First-principles data

Q: What does r2SCAN shifted to the HSE06 gap + SOC give for Zn3PAt3 [Pm]?
A: The refractive index at long wavelengths is 2.61, the electronic permittivity is 6.83, the refractive index at 589 nm is 2.89, the birefringence at long wavelengths is 0.065, the birefringence at 589 nm is 0.093 and the onset of direct absorption at 1 per μm is 1.60 eV.

Task: estimate the r2SCAN+rVV10 with HSE06 band edges result for a P63/mmc Ho(10-10) contact to C2/m Al2O3(100) (remark: this method failed a lab check: a barrier's change between two metals on one substrate; 4f levels left out).
Answer: electron barrier 1.83 eV and hole barrier 4.81 eV

Q: What does r2SCAN give for the (100) facet of CoPt2Ni [I4/mmm] (d_slab = 3.8 Å)?
A: The density of states within about 0.2 eV of the Fermi level is 0.953 states/eV per atom, the spin polarisation near the Fermi level is -64.84 % and the largest spin moment on one atom is 2.301 μB.

Task: estimate the r2SCAN+rVV10 on a learned potential's paths result for vacancy-mediated selenium self-diffusion in ZrSe3 [P21/m] (path: the easiest).
Answer: migration barrier 1.69 eV